Simulation summary

Calculations on tetragonal Pd3Pt2 [I4/mmm, No. 139] with hybrid DFT (HSE06) (remark: without LO-TO splitting) yield a highest phonon wavenumber at q = 0 (without LO–TO splitting) of 211 cm^-1.